Calculated properties

With r2SCAN meta-GGA, we obtain for tetragonal Pd2HfSb (P4/mmm) an imaginary part of the dielectric constant due to interband transitions at 0.5 eV of 14, an imaginary part of the dielectric constant due to interband transitions at 0.75 eV of 14, an imaginary part of the dielectric constant due to interband transitions at 1 eV of 18, an imaginary part of the dielectric constant due to interband transitions at 1.25 eV of 19, an imaginary part of the dielectric constant due to interband transitions at 1.5 eV of 20 and an imaginary part of the dielectric constant due to interband transitions at 2 eV of 28. Calculations on tetragonal Ti3FeCo2 (P4/mmm) with r2SCAN meta-GGA yield an imaginary part of the dielectric constant due to interband transitions at 3 eV of 26 and an imaginary part of the dielectric constant due to interband transitions at 5 eV of 9.8. With r2SCAN meta-GGA, we obtain for tetragonal IrCuZn2 (P4/mmm) an imaginary part of the dielectric constant due to interband transitions at 3 eV of 14 and an imaginary part of the dielectric constant due to interband transitions at 5 eV of 9.3. Calculations on cubic Mn4Ir7Ge6 (Im-3m) with r2SCAN meta-GGA yield an imaginary part of the dielectric constant due to interband transitions at 3 eV of 19 and an imaginary part of the dielectric constant due to interband transitions at 5 eV of 8.8. Calculations on Zr3RhPt2Zn2Al (Amm2) with r2SCAN meta-GGA yield an imaginary part of the dielectric constant due to interband transitions at 0.5 eV of 97, an imaginary part of the dielectric constant due to interband transitions at 0.75 eV of 44, an imaginary part of the dielectric constant due to interband transitions at 1 eV of 24, an imaginary part of the dielectric constant due to interband transitions at 1.25 eV of 17, an imaginary part of the dielectric constant due to interband transitions at 1.5 eV of 17 and an imaginary part of the dielectric constant due to interband transitions at 2 eV of 26. With r2SCAN meta-GGA, we obtain for tetragonal LaMn2P2 (I4/mmm) an imaginary part of the dielectric constant due to interband transitions at 0.5 eV of 8.2, an imaginary part of the dielectric constant due to interband transitions at 0.75 eV of 17, an imaginary part of the dielectric constant due to interband transitions at 1 eV of 15, an imaginary part of the dielectric constant due to interband transitions at 1.25 eV of 16, an imaginary part of the dielectric constant due to interband transitions at 1.5 eV of 13 and an imaginary part of the dielectric constant due to interband transitions at 2 eV of 14. Calculations on tetragonal TiPt5Sb (P4/mmm) with r2SCAN meta-GGA yield an imaginary part of the dielectric constant due to interband transitions at 0.5 eV of 27, an imaginary part of the dielectric constant due to interband transitions at 0.75 eV of 31, an imaginary part of the dielectric constant due to interband transitions at 1 eV of 27, an imaginary part of the dielectric constant due to interband transitions at 1.25 eV of 42, an imaginary part of the dielectric constant due to interband transitions at 1.5 eV of 49 and an imaginary part of the dielectric constant due to interband transitions at 2 eV of 43. With r2SCAN meta-GGA, we obtain for Li6Ir2Ge (R-3m) an imaginary part of the dielectric constant due to interband transitions at 3 eV of 10 and an imaginary part of the dielectric constant due to interband transitions at 5 eV of 4.1. Calculations on cubic PuZn2 (Fd-3m) with r2SCAN meta-GGA yield an imaginary part of the dielectric constant due to interband transitions at 3 eV of 13 and an imaginary part of the dielectric constant due to interband transitions at 5 eV of 5.5. With r2SCAN meta-GGA, we obtain for LaPtCuSn2 (P4/nmm) an imaginary part of the dielectric constant due to interband transitions at 0.5 eV of 37, an imaginary part of the dielectric constant due to interband transitions at 0.75 eV of 24, an imaginary part of the dielectric constant due to interband transitions at 1 eV of 17, an imaginary part of the dielectric constant due to interband transitions at 1.25 eV of 15, an imaginary part of the dielectric constant due to interband transitions at 1.5 eV of 15 and an imaginary part of the dielectric constant due to interband transitions at 2 eV of 16. Calculations on Ag2SnAsTe4 (P2/m) with r2SCAN+rVV10 yield an imaginary part of the dielectric constant due to interband transitions at 3 eV of 21 and an imaginary part of the dielectric constant due to interband transitions at 5 eV of 2.8. With r2SCAN meta-GGA, we obtain for orthorhombic HfV3B4 (Pmm2) an imaginary part of the dielectric constant due to interband transitions at 0.5 eV of 44, an imaginary part of the dielectric constant due to interband transitions at 0.75 eV of 42, an imaginary part of the dielectric constant due to interband transitions at 1 eV of 40, an imaginary part of the dielectric constant due to interband transitions at 1.25 eV of 34, an imaginary part of the dielectric constant due to interband transitions at 1.5 eV of 26 and an imaginary part of the dielectric constant due to interband transitions at 2 eV of 20. Calculations on orthorhombic SrPdZn2Si (Imm2) with r2SCAN meta-GGA yield an imaginary part of the dielectric constant due to interband transitions at 3 eV of 7.7 and an imaginary part of the dielectric constant due to interband transitions at 5 eV of 6.4. With r2SCAN+U, we obtain for cubic Sr4Nb3MoO12 (Im-3m) an imaginary part of the dielectric constant due to interband transitions at 3 eV of 2.1 and an imaginary part of the dielectric constant due to interband transitions at 5 eV of 2.2. With r2SCAN meta-GGA, we obtain for LaScPd2Ge2 (P-3m1) an imaginary part of the dielectric constant due to interband transitions at 0.5 eV of 24, an imaginary part of the dielectric constant due to interband transitions at 0.75 eV of 28, an imaginary part of the dielectric constant due to interband transitions at 1 eV of 19, an imaginary part of the dielectric constant due to interband transitions at 1.25 eV of 12, an imaginary part of the dielectric constant due to interband transitions at 1.5 eV of 11 and an imaginary part of the dielectric constant due to interband transitions at 2 eV of 11. With r2SCAN meta-GGA, we obtain for tetragonal Ti2IrIn (P4/mmm) an imaginary part of the dielectric constant due to interband transitions at 0.5 eV of 22, an imaginary part of the dielectric constant due to interband transitions at 0.75 eV of 17, an imaginary part of the dielectric constant due to interband transitions at 1 eV of 27, an imaginary part of the dielectric constant due to interband transitions at 1.25 eV of 25, an imaginary part of the dielectric constant due to interband transitions at 1.5 eV of 29 and an imaginary part of the dielectric constant due to interband transitions at 2 eV of 27. With r2SCAN+rVV10, we obtain for monoclinic La6SbSe3S2 (C2/m) an imaginary part of the dielectric constant due to interband transitions at 3 eV of 3.7 and an imaginary part of the dielectric constant due to interband transitions at 5 eV of 6.4. Calculations on rhombohedral Ca2Au6Al3 (R-3c) with r2SCAN meta-GGA yield an imaginary part of the dielectric constant due to interband transitions at 3 eV of 9.3 and an imaginary part of the dielectric constant due to interband transitions at 5 eV of 6.0. Calculations on tetragonal Sr2Pd4GaSb3 (P-4m2) with r2SCAN meta-GGA yield an imaginary part of the dielectric constant due to interband transitions at 0.5 eV of 54, an imaginary part of the dielectric constant due to interband transitions at 0.75 eV of 35, an imaginary part of the dielectric constant due to interband transitions at 1 eV of 22, an imaginary part of the dielectric constant due to interband transitions at 1.25 eV of 18, an imaginary part of the dielectric constant due to interband transitions at 1.5 eV of 17 and an imaginary part of the dielectric constant due to interband transitions at 2 eV of 9.3. With r2SCAN meta-GGA, we obtain for Pt5Ge (P-1) an imaginary part of the dielectric constant due to interband transitions at 0.5 eV of 100, an imaginary part of the dielectric constant due to interband transitions at 0.75 eV of 55, an imaginary part of the dielectric constant due to interband transitions at 1 eV of 45, an imaginary part of the dielectric constant due to interband transitions at 1.25 eV of 38, an imaginary part of the dielectric constant due to interband transitions at 1.5 eV of 31 and an imaginary part of the dielectric constant due to interband transitions at 2 eV of 22. Calculations on CeNiGa (P-62m) with r2SCAN meta-GGA yield an imaginary part of the dielectric constant due to interband transitions at 0.5 eV of 54, an imaginary part of the dielectric constant due to interband transitions at 0.75 eV of 47, an imaginary part of the dielectric constant due to interband transitions at 1 eV of 41, an imaginary part of the dielectric constant due to interband transitions at 1.25 eV of 39, an imaginary part of the dielectric constant due to interband transitions at 1.5 eV of 34 and an imaginary part of the dielectric constant due to interband transitions at 2 eV of 19. Calculations on tetragonal Au2Zn2In (P4/mbm) with r2SCAN meta-GGA yield an imaginary part of the dielectric constant due to interband transitions at 3 eV of 6.6 and an imaginary part of the dielectric constant due to interband transitions at 5 eV of 3.0. With r2SCAN+rVV10, we obtain for trigonal SiBiP (P3m1) an imaginary part of the dielectric constant due to interband transitions at 0.5 eV of 0.00, an imaginary part of the dielectric constant due to interband transitions at 0.75 eV of 0.33, an imaginary part of the dielectric constant due to interband transitions at 1 eV of 0.79, an imaginary part of the dielectric constant due to interband transitions at 1.25 eV of 0.85, an imaginary part of the dielectric constant due to interband transitions at 1.5 eV of 1.6 and an imaginary part of the dielectric constant due to interband transitions at 2 eV of 2.7. Calculations on tetragonal Ag2Au9Sb (P4/mmm) with r2SCAN meta-GGA yield an imaginary part of the dielectric constant due to interband transitions at 3 eV of 9.0 and an imaginary part of the dielectric constant due to interband transitions at 5 eV of 5.0.